Crystal	Space group	Functional	Result	experiment
monoclinic Dy2PmK3Se6	C2/m	r2SCAN+rVV10 shifted to the HSE06 gap	refractive index n for 589 nm light polarised normal to (001) 2.31; refractive index n_b at 589 nm 2.49; refractive index along the a axis at 589 nm 2.49	-
monoclinic Zn4B2O7	C2	r2SCAN shifted to the HSE06 gap	refractive index n_b at 589 nm 1.67; principal refractive index at 589 nm (15° from a) 1.68; refractive index at 42° from [001] at a wavelength of 589 nm 1.71	-
tetragonal TlHBr2	I4/mcm	r2SCAN+rVV10 shifted to the HSE06 gap	n_⊥c (λ = 589 nm) 2.25; RI at 589 nm (along c) 2.09	-
Cs3BiBr6	P42/m	r2SCAN+rVV10 shifted to the HSE06 gap	n_⊥c (λ = 589 nm) 2.00; RI at 589 nm (along c) 1.99	-
triclinic C14H12F12I2N2	P-1	r2SCAN+rVV10 shifted to the HSE06 gap	principal refractive index at 589 nm (46° from a) 1.56; refractive index at 589 nm in a direction 34° from the b axis 1.58; refractive index at 36° from [001] at a wavelength of 589 nm 1.79	-
rhombohedral Ir5Sr6O15	R32	r2SCAN shifted to the HSE06 gap	n_⊥c (λ = 589 nm) 2.13; RI at 589 nm (along c) 8.78	-
triclinic C10H8N4O2	P-1	r2SCAN+rVV10 shifted to the HSE06 gap	refractive index at 30° from [001] at a wavelength of 589 nm 1.66; refractive index at 589 nm in a direction 28° from the b axis 2.01; principal refractive index at 589 nm (49° from a) 2.37	-
tetragonal GeV4S8	I-4m2	r2SCAN shifted to the HSE06 gap	n_⊥c (λ = 589 nm) 3.25; RI at 589 nm (along c) 3.30	-
trigonal Zn2NaCs3Cl8	P-3m1	r2SCAN+rVV10 shifted to the HSE06 gap	n_⊥c (λ = 589 nm) 1.66; RI at 589 nm (along c) 1.68	-
Li2NiSnO4	I-4m2	r2SCAN+U shifted to the HSE06 gap	n_⊥c (λ = 589 nm) 1.98; RI at 589 nm (along c) 1.99	-
monoclinic LiCeC2N4	P2_1/m	r2SCAN shifted to the HSE06 gap	refractive index n_b at 589 nm 1.76; principal refractive index at 589 nm (31° from a) 1.96; refractive index at 42° from [001] at a wavelength of 589 nm 2.14	-
orthorhombic SbP2O7	Pna2_1	r2SCAN shifted to the HSE06 gap	refractive index along the a axis at 589 nm 1.75; refractive index n_b at 589 nm 1.72; RI at 589 nm (along c) 1.75	-
monoclinic niobium(V) oxynitride	C2/m	r2SCAN shifted to the HSE06 gap	refractive index at 32° from [001] at a wavelength of 589 nm 2.66; principal refractive index at 589 nm (16° from a) 2.78; refractive index n_b at 589 nm 3.35	-
triclinic C7H13N3	P-1	r2SCAN+rVV10 shifted to the HSE06 gap	refractive index at 28° from [001] at a wavelength of 589 nm 1.60; principal refractive index at 589 nm (47° from a) 1.69; refractive index at 589 nm in a direction 34° from the b axis 1.75	-
triclinic In4Cu3AgTe8	P1	r2SCAN+rVV10 shifted to the HSE06 gap	refractive index at 589 nm in a direction 25° from the b axis 3.92; refractive index at 26° from [001] at a wavelength of 589 nm 3.97; principal refractive index at 589 nm (7° from a) 3.98	-
Li2SrMnBr6	R3	r2SCAN+U+rVV10 shifted to the HSE06 gap	n_⊥c (λ = 589 nm) 1.88; RI at 589 nm (along c) 1.87	-
tetragonal Ca2BaSbAs	P4mm	r2SCAN+rVV10 shifted to the HSE06 gap	n_⊥c (λ = 589 nm) 2.99; RI at 589 nm (along c) 2.98	-
monoclinic PdCdNa2F6	P2_1/c	r2SCAN shifted to the HSE06 gap	principal refractive index at 589 nm (50° from a) 1.49; refractive index n_b at 589 nm 1.56; refractive index at 24° from [001] at a wavelength of 589 nm 1.58	-
monoclinic Ba4AsNI2	P2/m	r2SCAN+rVV10 shifted to the HSE06 gap	refractive index n_b at 589 nm 2.65; refractive index at 9° from [001] at a wavelength of 589 nm 2.69; 589 nm index of refraction with vibration direction approximately normal to (100) 2.73	-
rhombohedral Pu3InCs2O12	R-3m	r2SCAN shifted to the HSE06 gap	n_⊥c (λ = 589 nm) 2.82; RI at 589 nm (along c) 2.24	-
triclinic Ti5Mn3Ca3Sr5O24	P1	r2SCAN+U shifted to the HSE06 gap	589 nm index of refraction with vibration direction approximately normal to (100) 2.45; RI at 589 nm (along c) 2.50; refractive index at 589 nm in a direction 5° from the b axis 2.51	-
rhombohedral In3O7P	R3m	r2SCAN shifted to the HSE06 gap	n_⊥c (λ = 589 nm) 1.79; RI at 589 nm (along c) 1.82	-
CsNd2Ag3Te5	Cmcm	r2SCAN+rVV10 shifted to the HSE06 gap	refractive index along the a axis at 589 nm 3.73; refractive index n_b at 589 nm 3.60; RI at 589 nm (along c) 3.82	-
rhombohedral potassium iodate	R3	r2SCAN shifted to the HSE06 gap	n_⊥c (λ = 589 nm) 1.98; RI at 589 nm (along c) 1.78	KIO3 (triclinic, P1): refractive index 1.832 (single crystal, at 500 nm, greatest principal value), refractive index 1.828 (single crystal, at 500 nm, middle principal value)